First-principles data

compound & symmetry & case & theory & remark & result \\
\hline
Li3NbO4 & P2/c & Nb on Li's site, site 2e at 0 0.09 0.25 & r2SCAN with HSE06 band edges & further charges may be stable & no. of unpaired e⁻ (charge -2) 2 \\
TiNb3O2Cl7 & C2/c & - & r2SCAN+U & - & calculated direct gap Eg^dir 1.13 eV \\
CsCeSe2 & #194 & - & r2SCAN+rVV10 shifted to the HSE06 gap & - & long-wavelength refractive index 2.10; ε∞ 4.41; n(589 nm) 2.18; birefringence in the long-wavelength limit 0.071; double refraction for 589 nm light 0.088 \\
AgPN2 & #122 & Pd atom occupying an Ag lattice site & the study of a defect (r2SCAN, along one configuration coordinate) & - & acceptor emission bandwidth at RT 0.45 eV; defect electron-phonon coupling strength (Huang-Rhys S) 6.5 \\
antiperovskite Ti3TlC & - & double counting: fixed, bands: pbesol, kelvin: 600 & PBEsol+DMFT at 600 K with a fixed double counting & - & smaller of the magnetic-ion shares of the valence and conduction band edge states in DMFT, taken as 0 when no gap exists or a wide band sets it 0.00 % \\
BaVF6 & #2 & - & HSE06 hybrid DFT & - & calculated band-gap energy 3.28 eV \\
La3Au3Sb2AsH3 & R3 & - & r2SCAN meta-GGA & - & electron effective mass 0.66 mₑ \\
AgHg2GaTe4 & I-42m & - & r2SCAN meta-GGA & - & mean atomic volume 33.1 Å³/atom \\
W(110) on top of MoN-ended δ-MoN-type MoN(11−20) & - & - & r2SCAN+rVV10 & - & W_sep 4.76 J/m2; work of adhesion (capped at twice the metal surface energy) 4.76 J/m2; Young's contact angle 77.5 degrees; interfacial separation 2.07 angstrom \\
Rb3PaGe2O8 & #164 & - & r2SCAN shifted to the HSE06 gap & - & long-wavelength refractive index 1.72; ε∞ 2.95; n(589 nm) 1.74; birefringence in the long-wavelength limit 0.019; double refraction for 589 nm light 0.020; Abbe no. 42 \\
Sr6N2Po3 & #139 & - & r2SCAN+rVV10 & - & average QTAIM atomic volume of Sr 20.8 Å^3; average QTAIM atomic volume of N 24.1 Å^3; average QTAIM atomic volume of Po 58.7 Å^3 \\
Ag2Au4Zn5 & #10 & - & r2SCAN meta-GGA & - & worst-axis resistivity scaling figure of merit ρ0 × λ 19.2 ×10⁻¹⁶ Ω m² \\
La2NiZn3Ge4 & P-4m2 & - & r2SCAN meta-GGA & - & interband imaginary permittivity ε″ at 3 eV 13; interband imaginary permittivity ε″ at 5 eV 9.0 \\
Hf4Se7Te & #156 & - & optB88-vdW & doubtful: it includes the strain energy of another functional's geometry & ΔEf -1.34 eV per atom \\
GeSi4C2 & #160 & under biaxial strain of +0.5% in the (0001) plane & PET-OMAD-S (machine-learned potential) & - & elastic strain energy 0.517 meV per atom; average in-plane normal stress (+ tensile, − compressive) 1.111 GPa \\
C9H19O5P & #2 & - & r2SCAN + spin-orbit coupling & - & band gap Eg including spin-orbit coupling (r2SCAN) 5.47 eV \\